DFT results

With DFT (r2SCAN), we obtain for the C_i defect in Zr8C4O3 [C2/m, No. 12] a ΔM_tot of the cell on adding one C atom of 0.00 Bohr magnetons.
Calculations on CCl2F3I [Cmce, No. 64] ([001] axis strained uniaxially by +2.4%) with r²SCAN+D3(BJ) yield a calculated bandgap energy of 2.42 eV.
Calculations on Cu2MgSnSe4 [P-42m, No. 111] with DFT (r2SCAN) yield a Fermi-level density of states of 0.039 per eV per atom.
Calculations on DyCdGa [P-62m] with DFT (r2SCAN) yield a main component V_zz of the EFG tensor at Cd of -3.30 ×10²¹ V/m² and a Cd quadrupolar asymmetry parameter η_Q of 0.76.
With r²SCAN+rVV10, we obtain for an A15 Cr3Si (111)/hexagonal Mg (0001) stack a work of separation (WoS) of 2.80 J m⁻², a shortest interatomic distance across the interface of 2.72 Å and a ΔΦ (Cr3Si relative to Mg) of 0.291 eV.
With DFT (r2SCAN), we obtain for the Va_N[0] defect in alpha-Ca3N2 (8a site (0, 0, 0), N-rich conditions) a ΔE_f without atomic relaxation of 3.27 eV.
With DFT-PBEsol, we obtain for CoPd7 [I4/mmm, No. 139] an a-axis resistivity at 300 K of 6.1 μΩ cm and an electrical resistivity along the c axis at 300 K of 7.1 μΩ cm.
With rev-vdW-DF2, we obtain for As substituting for Se (site 2 of 4) in NbW3Se8 [Pmm2] (1 in 16) an energy of substitution of 1.47 eV.